CuAl2-type Ta2Ni | r2SCAN meta-GGA | hull distance 0.0 meV/atom | energy of cohesion 7.11 eV per atom | electronic DOS g(EF) 0.85 per eV per atom | band-structure Sommerfeld coefficient γ_band 6.00 mJ/(mol K²) | mass density 15.06 g/cc | formation energy with SOC -0.263 eV per atom
Y3CrAl3Si2 (yttrium chromium aluminum silicide) [P-62m] | r2SCAN meta-GGA | hull distance 14 meV/atom | energy of cohesion 4.63 eV per atom | electronic DOS g(EF) 0.27 per eV per atom | band-structure Sommerfeld coefficient γ_band 5.76 mJ/(mol K²) | mass density 4.29 g/cc